Computed values

| compound | symmetry | method | result |
|---|---|---|---|
| MgSO4·11H2O | P-1 | r2SCAN+rVV10 | m_e* along c 0.61 mₑ; electron mass transverse to that direction 0.54 mₑ |
| SrTe₃S₆ | Cmc2₁ | r2SCAN+rVV10 | effective electron mass in the a direction 0.36 mₑ; m_e* along c 0.47 mₑ; electron effective mass along the b axis 1.8 mₑ |
| KNa3Al4Ge4O16 | P21 | r2SCAN meta-GGA | electron effective mass along the b axis 0.45 mₑ; electron mass transverse to that direction 0.46 mₑ |
| C36H36N2Si2 | P-1 | r2SCAN+rVV10 | effective electron mass in the a direction 1.0 mₑ |
| MgFeP₂O₇ | P1̄ | r2SCAN+U | electron effective mass at 11° from c* 6.4 mₑ; electron effective mass at 15° from the normal to the ac plane 9.3 mₑ; electron effective mass m_e* at 18° from a 23 mₑ |
| LiNdP4N8 | Pnma | r2SCAN meta-GGA | m_e* along c 1.8 mₑ; electron effective mass along the b axis 1.8 mₑ; effective electron mass in the a direction 2.4 mₑ |
| CsLiHgS₂ | Cmme | r2SCAN+rVV10 | electron effective mass along the b axis 0.47 mₑ; effective electron mass in the a direction 0.56 mₑ; m_e* along c 0.61 mₑ |
| Li₃Cr₂(CO₃)₂(PO₄)₂ | P1 | r2SCAN+U | m_e* at 4° from b 2.9 mₑ; electron effective mass m_e* at 10° from a 14 mₑ |